{"compound": "Ti2VO4", "space_group": "P-1", "method": "r2SCAN+U", "remark": "the magnetic order is undecided", "maximum local magnetic moment [μ_B]": 2.07, "net magnetization [T]": 0.72, "unsigned degree of spin polarisation at EF [%]": 100, "energy of the lowest non-ferromagnetic order relative to the ferromagnetic state [meV per magnetic atom]": 4}
{"compound": "ZrV2O6", "space_group": "C2/m", "method": "r2SCAN+U", "maximum local magnetic moment [μ_B]": 0.78, "net magnetization [T]": 0.00, "energy of the lowest non-ferromagnetic order relative to the ferromagnetic state [meV per magnetic atom]": -18}